tetragonal ZrCdAg2 (I-4m2, No. 119) | r2SCAN+SOC | volume 19 Å³ per atom
P-4m2 AlInP2(001) [zincblende (100)] on F-43m GaAs(100), fit 2 | hybrid DFT (HSE06) (remark: not checked against measurements) | valence offset (film less substrate) -0.68 eV | conduction offset (film less substrate) 0.17 eV [experiment: the interface of GaAs with In0.5Al0.5P: valence band offset 0.62 eV (GaAs's edge is the higher), conduction band offset 0.31 eV (In0.5Al0.5P's edge is the higher)]
tetragonal LaTaNbRu2 (I-4m2, No. 119) | DFT (r2SCAN) | permittivity at 633 nm (ε1) 4.8 | permittivity at 633 nm (ε2) 24
Li (110) on top of BaAu2P4 (011) | r2SCAN+rVV10 | shortest distance across 2.37 Å | interface dipole -1.08 eV
orthorhombic Sc3RhC4 (Immm, No. 71) | DFT (r2SCAN) | permittivity at 633 nm (ε1) 9.7 | permittivity at 633 nm (ε2) 17
CeNi2Al3 (P6/mmm) | DFT (r2SCAN) | reflectance (450 nm) 48 % | reflectance (550 nm) 42 % | reflectance (633 nm) 47 % | reflectance (650 nm) 49 %
monoclinic Mg4Hg2Se2TeS3 (C2, No. 5) | SevenNet-0 (machine-learned potential) | lowest optical phonon at the zone centre (negative if imaginary) 22.41 cm⁻¹
hexagonal CaAuAl (P-62m, No. 189) | DFT (r2SCAN) | interband ε2 (3 eV) 7.3 | interband ε2 (5 eV) 4.9